Simulation summary

(110)-oriented Sr2AgZn surface in No. 123, 8.2-Å-thick slab
functional: r²SCAN+SOC
computed band gap: 0.00 eV